DFT results

Formula, Symmetry, Functional, Remark, Result
BaZn3(NH2)3ClF4, No. 1, HSE06, -, cell volume V (Z = 1) 234.0 Å³
Pd-Au-In compound PdAuIn, No. 107, PBEsol, -, cell volume V 103.4 Å³; number of formula units Z 2; volume per atom 17.24 Å³
Pd-Ga-Sn compound Pd12Ga3Sn, No. 123, r2SCAN, -, cell volume V (16 atoms) 240.0 Å³
InAs, P63/mmc, r2SCAN, -, cell volume V 93.16 Å³; number of atoms in the cell 4
LiIO3, P63, PBE, -, cell volume V (Z = 2) 139.4 Å³; volume per atom 13.94 Å³
C12H16Cl2AuN4O2, No. 2, rVV10, -, cell volume V (Z = 1) 371.2 Å³
gallium antimonide GaSb, -, rev-vdW-DF2, -, cell volume V (Z = 4) 241.7 Å³
CdSiN2, No. 187, LDA, -, cell volume V (4 atoms) 54.37 Å³
Cs2CdGeSe4, No. 15, r2SCAN+rVV10, -, cell volume V 2159 Å³; number of atoms in the cell 64; volume per atom 33.74 Å³
beryllium cadmium sulfide BeCd2S3, No. 36, PBEsol, -, cell volume V (24 atoms) 491.0 Å³; volume per atom 20.46 Å³
In2AsAl2P5, No. 119, MACE-MPA-0 (machine-learned potential), doubtful: it relaxed to a cell whose proportions differ from the given one's by over 8%, cell volume V 472.1 Å³; number of formula units Z 2
strontium palladium aluminum silicide Sr2Pd6AlSi, No. 12, r2SCAN, -, cell volume V 409.8 Å³; number of formula units Z 2; volume per atom 20.49 Å³
ThTe2I2, No. 12, vdW-DF3-opt2, -, cell volume V (Z = 4) 780.4 Å³
In2BP3, No. 156, MACE-MPA-0 (machine-learned potential), -, cell volume V 259.3 Å³; number of formula units Z 2
lithium rhodium silicide LiRh2Si2, No. 127, rSCAN, -, cell volume V (Z = 2) 134.3 Å³
NbTe2, R3m, r2SCAN+D4, -, "cell volume V (hexagonal axes, Z = 3) 252.8 Å³"